Crystal & Space group & Functional & Result \\
\hline
Ba$_2$SrPbTe$_4$ & P2/m & GGA-PBEsol & unit-cell volume 306.2 Å³; number of formula units Z 1 \\
AgHg$_2$ScSe$_4$ & I$\bar{4}$2m & SevenNet-l3i5 (machine-learned potential) & unit-cell volume (16 atoms) 475.0 Å³ \\
Ga$_5$RuO$_4$ & P$\bar{1}$ & r²SCAN & conventional cell volume 989.6 Å³; number of formula units Z 8 \\
AgScZr$_2$ & P4mm & r²SCAN & unit cell volume (Z = 1) 86.92 Å³ \\
TaGe & P6$_3$/mmc & GGA-PBE & unit cell volume (Z = 2) 88.92 Å³ \\
γ-germanium(IV) nitride & - & optB86b-vdW & unit-cell volume 565.6 Å³; number of atoms in the cell 56; volume per atom 10.10 Å³ \\
ScTlS2 & P63/mmc & PET-OMat-S (machine-learned potential) & volume of the unit cell 188.3 Å³; number of formula units Z 2 \\
Cs$_3$Tl$_2$InO$_6$ & C2/m & GGA-PBEsol & volume of the unit cell 419.9 Å³; number of formula units Z 2 \\
SrCrF$_5$ & C2/c & r2SCAN+U & cell volume V (28 atoms) 439.0 Å³; volume per atom 15.68 Å³ \\
CaLa$_2$HfO$_6$ & R$\bar{3}$ & vdW-DF-cx & unit cell volume (hexagonal axes) 435.7 Å³; number of atoms in the cell 30 \\
Cd$_4$ZnTe$_5$ & R3m & r2SCAN+rVV10 & cell volume V (hexagonal axes) 999.6 Å³; number of formula units Z 3 \\
Sc$_2$Ni$_2$Tl & Cmmm & r²SCAN & volume of the unit cell 175.5 Å³; number of atoms in the cell 10 \\
Ir$_3$Rh$_3$Al$_2$ & Pmmm & MACE-MPA-0 (machine-learned potential) & unit-cell volume (8 atoms) 114.2 Å³ \\
Cd3SSe2 & P-3m1 & r²SCAN & cell volume 132.7 Å³; number of formula units Z 1; volume per atom 22.12 Å³ \\
NbVAl$_6$ & P4/mmm & HSE & cell volume 120.5 Å³; number of formula units Z 1; volume per atom 15.06 Å³ \\
InGa$_2$Se$_3$ & C2/m & rev-vdW-DF2 & volume of the unit cell (24 atoms) 642.0 Å³ \\